First-principles data

SevenNet-l3i5 (machine-learned potential) run on GaInS₃ (C2/m, #12) finished: cell volume = 443.6 Å³, number of atoms in the cell = 20
HSE06 run on Ca₂SSe₂Zn (Cmc2₁, #36) finished: volume of the unit cell = 591.4 Å³, number of formula units Z = 4
SevenNet-0 (machine-learned potential) run on SnGe5 (P21/m) finished: cell volume V (12 atoms) = 310.1 Å³
PBEsol+U run on MgZnO2 (I41/amd) finished: cell volume = 143.9 Å³, number of atoms in the cell = 16
r2SCAN+U+rVV10 run on Ag₆Br₁₂Mn (R3̄, #148) finished: conventional cell volume (hexagonal axes) = 1521 Å³, number of atoms in the cell = 57
optB88-vdW run on B1 zinc selenide finished: cell volume = 159.1 Å³, number of atoms in the cell = 8
r2SCAN run on Na4NiU3N8 (C2/m) finished: cell volume V = 448.6 Å³, number of atoms in the cell = 32
PBE run on Pd5Ga3 (Pbam) finished: cell volume V (16 atoms) = 240.7 Å³
r2SCAN run on Ag₄BaMgZn₂ (R3̄m, #166) finished: cell volume (hexagonal axes) = 516.5 Å³, number of formula units Z = 3
MACE-MPA-0 (machine-learned potential) run on GeLiNO (Pmmn, #59) finished: conventional cell volume (Z = 2) = 73.50 Å³, volume per atom = 9.188 Å³
r2SCAN run on BaO₆Sr₅ (C2/m, #12) finished: volume of the conventional unit cell (24 atoms) = 428.4 Å³
r2SCAN run on AlGe₃LaRh₆ (P6̄m2, #187) finished: cell volume V (11 atoms) = 172.4 Å³